According to r2SCAN+rVV10 shifted to the HSE06 gap, YAuTe2 [R3m] has a n⊥c (λ = 589 nm) of 3.79 and a n (E ∥ c, λ = 589 nm) of 4.34.

At the r2SCAN shifted to the HSE06 gap level, Sr2Si5N8 [Pmn21] shows an index of refraction along a at a wavelength of 589 nm of 2.05, a RI at 589 nm (along b) of 2.08 and a n (E ∥ c, λ = 589 nm) of 2.05.

At the r2SCAN shifted to the HSE06 gap level, Ba8Bi4O17 [P1] shows a 589 nm index of refraction with vibration direction nearly normal to (001) of 2.22, a principal refractive index at 589 nm approximately along b* of 2.40 and a refractive index at 589 nm for light polarized at 9° to a of 2.41.

At the r2SCAN+rVV10 shifted to the HSE06 gap level, AcTeF [P-6m2] shows a n⊥c (λ = 589 nm) of 2.58 and a n (E ∥ c, λ = 589 nm) of 2.78.

According to r2SCAN shifted to the HSE06 gap, K2BiWO4(PO4) [Ibca] has an index of refraction along a at a wavelength of 589 nm of 1.80, a RI at 589 nm (along b) of 1.84 and a n (E ∥ c, λ = 589 nm) of 1.81.

At the r2SCAN shifted to the HSE06 gap level, imiterite (Ag2HgS2) [P21/c] shows a refractive index at 589 nm for light polarized at 42° to a of 3.08, a RI at 589 nm (along b) of 3.21 and a RI at 589 nm (23° from the c axis) of 3.43.

At the r2SCAN+U shifted to the HSE06 gap level, NaPb2VF8 [P-1] shows a refractive index at 589 nm for light polarized at 20° to a of 1.64, a 589 nm refractive index along an indicatrix axis inclined at 22° to b of 1.67 and a RI at 589 nm (13° from the c axis) of 1.68.

At the r2SCAN+U+rVV10 shifted to the HSE06 gap level, KNaFe2Cl8 [C2/m] shows an index of refraction along a at a wavelength of 589 nm of 1.74, a RI at 589 nm (along b) of 1.76 and a refractive index at 589 nm normal to the ab plane of 1.80.

According to r2SCAN+rVV10 shifted to the HSE06 gap, C20H26MnN4O12S2 [P-1] has a refractive index at 589 nm for light polarized at 14° to a of 1.55, a 589 nm refractive index along an indicatrix axis inclined at 24° to b of 1.81 and a RI at 589 nm (38° from the c axis) of 1.91.

According to r2SCAN shifted to the HSE06 gap, Ca4V2O9 [P-3c1] has a n⊥c (λ = 589 nm) of 2.22 and a n (E ∥ c, λ = 589 nm) of 2.15.

According to r2SCAN shifted to the HSE06 gap, Ra3In2O5Br2 [I4/mmm] has a n⊥c (λ = 589 nm) of 2.06 and a n (E ∥ c, λ = 589 nm) of 2.03.

At the r2SCAN+rVV10 shifted to the HSE06 gap level, RbTl2TaCl8 [P2/m] shows a refractive index at 589 nm for light polarized at 23° to a of 2.01, a RI at 589 nm (along b) of 2.25 and a RI at 589 nm (43° from the c axis) of 2.42.

At the r2SCAN+U shifted to the HSE06 gap level, MgV2O5 [Cmcm] shows an index of refraction along a at a wavelength of 589 nm of 1.86, a RI at 589 nm (along b) of 2.07 and a n (E ∥ c, λ = 589 nm) of 1.89.

At the r2SCAN+U shifted to the HSE06 gap level, CuMn2(PO4)3 [P-1] shows a 589 nm refractive index along an indicatrix axis inclined at 44° to b of 2.02, a RI at 589 nm (11° from the c axis) of 2.10 and a refractive index at 589 nm for light polarized at 30° to a of 2.14.

According to r2SCAN+rVV10 shifted to the HSE06 gap, C13H8CuN7S [P21/m] has a RI at 589 nm (along b) of 1.51, a RI at 589 nm (52° from the c axis) of 2.01 and a refractive index at 589 nm for light polarized at 37° to a of 2.46.

According to r2SCAN shifted to the HSE06 gap, Tl3CuF6 [R-3m] has a n⊥c (λ = 589 nm) of 2.68 and a n (E ∥ c, λ = 589 nm) of 5.25.

At the r2SCAN+U+rVV10 shifted to the HSE06 gap level, NaPb2CrCl8 [P2/m] shows a RI at 589 nm (along b) of 2.04, a refractive index at 589 nm for light polarized at 41° to a of 2.06 and a RI at 589 nm (40° from the c axis) of 2.06.

According to r2SCAN+rVV10 shifted to the HSE06 gap, Cs3NaAu2P2 [Pm] has a RI at 589 nm (29° from the c axis) of 2.52, a refractive index at 589 nm for light polarized at 45° to a of 3.48 and a RI at 589 nm (along b) of 3.88.

According to r2SCAN+rVV10 shifted to the HSE06 gap, CoS6F2 [P-1] has an index of refraction along a at a wavelength of 589 nm of 2.07, a 589 nm refractive index along an indicatrix axis inclined at 32° to b of 2.43 and a RI at 589 nm (44° from the c axis) of 2.62.

At the r2SCAN+rVV10 shifted to the HSE06 gap level, Ba3ZrS5 [I4/mcm] shows a n⊥c (λ = 589 nm) of 2.47 and a n (E ∥ c, λ = 589 nm) of 2.53.

At the r2SCAN shifted to the HSE06 gap level, CdZn4O5 [I-4m2] shows a n⊥c (λ = 589 nm) of 2.33 and a n (E ∥ c, λ = 589 nm) of 2.41.

At the r2SCAN shifted to the HSE06 gap with spin–orbit coupling level, SrPb(OH)2Br2 [Cm] shows a 589 nm index of refraction with vibration direction nearly normal to (001) of 1.96, a RI at 589 nm (along b) of 2.02 and a refractive index at 589 nm for light polarized at 7° to a of 2.09.

At the r2SCAN shifted to the HSE06 gap level, Zr2Pd2GaSb [I-42d] shows a n⊥c (λ = 589 nm) of 4.85 and a n (E ∥ c, λ = 589 nm) of 5.34.

At the r2SCAN shifted to the HSE06 gap level, Lu2MoO6 [I-42m] shows a n⊥c (λ = 589 nm) of 2.08 and a n (E ∥ c, λ = 589 nm) of 2.12.